Calculated properties

PET-OMat-S (machine-learned potential) run on intermetallic Ti2CuPd5 [I4/mmm] finished: unit cell volume = 237.7 Å³, number of formula units Z = 2
r²SCAN run on 1:2 ordered perovskite Ba3MgNb2O9 finished: unit cell volume (Z = 1) = 205.8 Å³
PBE run on tungsten rhenium phosphide (WReP4) [Cm] finished: unit cell volume = 176.6 Å³, number of formula units Z = 2, volume per atom = 14.71 Å³
HSE06 run on lanthanum nickel manganese germanide (La2Ni3MnGe4) [P-4m2] finished: unit cell volume (Z = 1) = 178.2 Å³
r²SCAN run on Ti5Pt4Au [P4/mmm] finished: unit cell volume (Z = 1) = 156.5 Å³
PET-OMat-S+D3(BJ) (machine-learned potential) run on ordered K0.25Rb0.75LiTe [Amm2] finished: unit cell volume (24 atoms) = 725.9 Å³
PBEsol run on intermetallic CsK2Bi [Fm-3m] finished: unit cell volume = 659.3 Å³, number of formula units Z = 4
PBEsol run on calcium zinc oxide (CaZnO2) [P3_121] finished: unit cell volume (12 atoms) = 163.3 Å³
PBEsol run on intermetallic BaZnSn [Cmc2_1] finished: unit cell volume (Z = 4) = 364.9 Å³, volume per atom = 30.41 Å³
r²SCAN run on intermetallic Pd4Pt3Cu4 [R-3m] finished: unit cell volume (hexagonal axes, 33 atoms) = 460.0 Å³
MS-B86bl run on intermetallic VW [R-3m] finished: unit cell volume (hexagonal axes, 6 atoms) = 90.01 Å³
r²SCAN run on HfTiCN [Pmn21] finished: unit cell volume (Z = 2) = 92.31 Å³
r²SCAN+rVV10 run on tantalum cobalt telluride (TaCo2Te3) [P2_1/m] finished: unit cell volume (12 atoms) = 275.8 Å³
HSE06 run on Sc2TiO5 [Cmc21] finished: unit cell volume = 399.8 Å³, number of atoms in the cell = 32, volume per atom = 12.49 Å³
r²SCAN run on LiF2H [P6_3/mmc] finished: unit cell volume (Z = 2) = 66.24 Å³
r²SCAN run on Ni6SbTe2 [I4mm] finished: unit cell volume = 272.8 Å³, number of formula units Z = 2, volume per atom = 15.15 Å³